DFT results

hybrid DFT (HSE06) run on rhombohedral CdAlSbTe [R3m, no. 160] finished: magnetization M = 0.00 μ_B/atom
r2SCAN+rVV10 run on orthorhombic KAgPaSe3 [Cmcm, no. 63] finished: magnetization M = 0.00 μ_B/atom
r2SCAN+rVV10 run on LaOsSi [P4/nmm] finished: magnetization M = 0.00 μ_B/atom
DFT (r2SCAN) run on monoclinic ordered Mg0.5Cd0.5Te [P2/m, no. 10] finished: magnetization M = 0.00 μ_B/atom
DFT (PBEsol) run on orthorhombic FeWB4 [Immm, no. 71] finished: magnetization M = 0.41 μ_B/atom
DFT (r2SCAN) run on Cs6VF12 [R-3] finished: magnetization M = 0.05 μ_B/atom
optB88-vdW run on tetragonal Ta2VCu [P42/mmc, no. 131] finished: magnetization M = 0.18 μ_B/atom
r2SCAN+U run on monoclinic BiMnF5 [C2/c, no. 15] finished: magnetization M = 0.00 μ_B/atom
r2SCAN+U run on monoclinic Mg2FeO3 [Cm, no. 8] finished: magnetization M = 0.00 μ_B/atom
DFT (r2SCAN) run on tetragonal Ti2MnB2 [P4/mbm, no. 127] finished: magnetization M = 0.00 μ_B/atom
DFT (r2SCAN) run on cubic Y6CoIn2 [Fm-3m, no. 225] finished: magnetization M = 0.25 μ_B/atom
DFT (r2SCAN) run on Ba5PuN4H2 [Amm2] finished: magnetization M = 0.33 μ_B/atom